Simulation summary

Task: estimate the TASK result for C6H14P4O4Te2 (P-1).
Answer: average electron effective mass 0.89 m₀

Task: estimate the DFT (r2SCAN) result for KMnSe2 (I-4m2) (on the lattice of KMnTe2) (remark: doubtful: it relaxed to a cell whose proportions differ from the given one's by over 8%).
Answer: net spin moment 1.0 Bohr magnetons per atom

Task: estimate the HSE12s result for trigonal AlSn2Ni2 (P-3m1, no. 164).
Answer: near-Fermi-level density of states (DOS, window half-width ≈ 0.4 eV) 0.306 states/eV per atom

Q: What does DFT (r2SCAN) give for tetragonal BPSe4 (I-4, no. 82)?
A: The high-frequency dielectric constant ε_∞ is 7.02, the lattice contribution to the permittivity ε_latt is 1.47, the index of refraction (n) is 2.65, the birefringence is 0.009, the R (below E_g) is 0.204 and the clamped-ion polarisability is 22.2 Å³ per formula unit.